## NaCr(SO4)2 (#12)
r2SCAN+U results
V/N: 12.0 Å³/atom

## MnGeS3 (#15)
r2SCAN+rVV10 results
V/N: 20.3 Å³/atom

## Sr2WO5 (#62)
r2SCAN+rVV10 results
V/N: 13.5 Å³/atom

## LaBi (Pm-3m)
MS0 results
V/N: 32.3 Å³/atom

## PaBe13 (#226)
r2SCAN results
V/N: 9.5 Å³/atom

## In2Hf4N3 (R-3m)
r2SCAN results
V/N: 15.4 Å³/atom

## Ca5Ga4 (C2/m)
r2SCAN results
V/N: 27.3 Å³/atom

## NdRe2 (P63/mmc)
r2SCAN results
V/N: 19.4 Å³/atom